[LDA] hcp Zn: elastic modulus C66 = 73.1 GPa; vs experiment: C66 63.6 GPa (hexagonal, single crystal, 298 K)